First-principles data

Pt_Ti at the TiC(111)/4H-SiC(000-1) interface (2D concentration of 0.76×10¹⁴ atoms per cm²) was studied in DFT-r2SCAN (remark: an idealized interface; this method failed its lab check on Si and Ge), where its segregation energy (from the interior of TiC) equals -1.22 eV and its shift of the electron barrier (doped less clean) equals 0.30 eV. Within r2SCAN+rVV10 with HSE06 band edges, O on the F site in AgC6F5 (space group Cmcm) (Wyckoff site 8g, x = 0.24, y = 0.4, z = 0.25, growth conditions minimizing the defect's E_form) is found to have a formation energy with Fermi level at valence band top (charge 0) of 0.79 eV and a formation energy with Fermi level at valence band top (charge -1) of 2.67 eV. Within r2SCAN with HSE06 band edges, Al vacancy in BaAl4O7 (space group Pmn21) (site 4b at 0.25 0.18 0.47) (remark: further charges may be stable) is found to have a transition level above valence band (-1/-3) of 2.87 eV and a transition level below conduction band (-1/-3) of 3.18 eV. Within DFT-r2SCAN, DyVO3 (space group Pnma) is found to have a shear modulus of 93 GPa and a Young's modulus of 242 GPa.